DFT results

| Compound | Space group | System | Functional | Remark | Result |
|---|---|---|---|---|---|
| Nb₂TiUO₁₀ | #70 | - | DFT (r2SCAN) | - | formation energy -3.10 eV/atom |
| La3AlCrSe7 | P1 | - | r2SCAN+rVV10 | - | rms displacement at 298 K (La, a) 0.113 Å; rms displacement at 298 K (La, b) 0.095 Å; rms displacement at 298 K (La, c) 0.095 Å; rms displacement at 298 K (Al, a) 0.089 Å; rms displacement at 298 K (Al, b) 0.104 Å; rms displacement at 298 K (Al, c) 0.104 Å |
| Ti₃ZrAs₂P₂ | #156 | - | DFT (r2SCAN) | - | elastic constant (C11) 220 GPa; elastic constant (C12) 82.1 GPa; elastic constant (C13) 94.6 GPa; elastic constant (C33) 245 GPa; elastic constant (C44) 128 GPa; elastic constant (C14) -4.1 GPa |
| CuHf₄C₂ | #63 | - | DFT (r2SCAN) | - | states at Fermi level with spin-orbit coupling 0.40 per eV per atom; cohesive energy with spin-orbit coupling 6.87 eV/atom |
| TlKH₂I₄ | #97 | - | DFT (r2SCAN) | - | density 4.555 g/cm³; mean distance to the nearest neighbour 2.351 Å; lattice constant a 8.057 Å; lattice constant c 8.458 Å; mean distance from the I site to its first shell of neighbours 1.911 Å |
| Ir₂Y₅Ge | #140 | - | DFT (r2SCAN) | - | permittivity at 633 nm (ε1) 1.7; permittivity at 633 nm (ε2) 20 |
| In₂BaTe₂Se₂ | #5 | - | DFT (LDA) | - | hole mass (harmonic mean over directions) 0.773 m_e; highest zone-centre vibration of the computed cell 223.3 cm⁻¹ |
| ZnCaBaSb₂ | #36 | Ge_Sb center (8-fold site), 1 in every 12 substituted | vdW-DF2 | doubtful: it includes the strain energy of another functional's geometry | substitution energy 1.03 eV |
| Mg2ZrS2O2 | Cm | - | DFT (r2SCAN) | - | volume 17.6 Å³/atom |
| AlCaGe₂ | #164 | - | anisotropic Eliashberg theory in r2SCAN | - | superconducting temperature by anisotropic Eliashberg theory in r2SCAN, with any correction for spin-orbit coupling 0.0 K |
| CaAuAlF10 | P3 | - | hybrid DFT (HSE06) | - | calculated least direct gap 4.39 eV |
| SnAg₄ | #12 | - | hybrid DFT (HSE06) | - | formation energy -0.01 eV/atom |